Task: estimate the HSEsol result for a (10-10)-oriented surface of CuPt2SrSi2 in P-3m1, #164 (3.6 Å thick film).
Answer: average DOS within approximately ±0.2 eV of the Fermi level 0.457 states/eV per atom

Task: estimate the r2SCAN meta-GGA result for ThAsS in P4/nmm, #129.
Answer: DOS at EF 0.34 per eV per atom

Q: What does an estimate of Ce³⁺'s light (r2SCAN+U ΔSCF and a learned potential's force constants) give for Al2CaSiO6 in P21/c, #14?
A: The estimated ΔE_Stokes(Ce³⁺) is 0.41 eV and the predicted full width at half maximum of each of the two Ce³⁺ emission sub-bands at 300 K is 262 meV.

Q: What does r2SCAN+rVV10 give for Bi2MgCa in P4/nmm, #129?
A: The absorption cross section per unit volume of a small sphere in water from 400 to 700 nm is 9.2 μm²/μm³ and the absorption cross section per unit volume of a small sphere in water from 700 to 1350 nm is 12 μm²/μm³.